DFT results

DFT (PBEsol) run on Sc2YAlO6 (space group R-3) (remark: doubtful) finished: harmonic average of the effective mass of holes over crystal directions = 1.445 m_e
r2SCAN meta-GGA run on Li2ZrO3 (space group Cmmm) finished: minimum optical phonon frequency ω_min at the Γ point (imaginary modes negative) = 221.9 cm⁻¹
HSE06 hybrid DFT run on LiInP2O7 (space group P21), (100) surface, ending in O over O, from the bulk band edges finished: E_vac − E_VBM = 8.79 eV
r²SCAN with HSE06 band edges run on Ag6W3O8(TeO3)4 (space group C2/c), O vacancy defect, at (0.21, 0.06, 0.34), Wyckoff 8f, μ_i from equilibrium with the crystal's decomposition phases (remark: further charges may be stable) finished: defect formation energy E^f for a mid-gap Fermi level = 2.27 eV
HSE06 hybrid DFT run on Pt3Al (space group Pm-3m), +0.8% (110) biaxial strain finished: minimum optical phonon frequency ω_min at the Γ point (imaginary modes negative) = 98.01 cm⁻¹
PBEsol+DMFT run on CoPdNi3 (space group Imm2), under uniaxial strain of +2.4% in the [001] direction finished: highest long-lived on-site d-electron moment in the paramagnetic (PM) phase = 1.547 μB, largest equal-time local magnetic moment of any d shell = 1.857 μB, mass enhancement m*/m = 3.318
HSE06 hybrid DFT run on Rh3CuAl4 (space group P4/mmm) finished: B_0 = 186 GPa
r2SCAN meta-GGA run on Y4GaC2Bi (space group P-6m2) finished: optical dielectric constant (real part, 633 nm) = 1.0, ε″(633 nm) = 14